Calculated properties

[hybrid DFT (HSE06)] tetragonal B1 F4 Ga1 (space group I-42m): calculated VBM–CBM gap = 6.05 eV
[DFT (PBEsol)] NbW2Au3 (space group P4/mmm): calculated VBM–CBM gap = 0.00 eV
[r2SCAN+U] rhombohedral F6 Ge1 Mn1 Na2 (space group R3): calculated VBM–CBM gap = 3.56 eV
[DFT (r2SCAN)] Mo2Fe3B2 (space group Cmmm): calculated VBM–CBM gap = 0.00 eV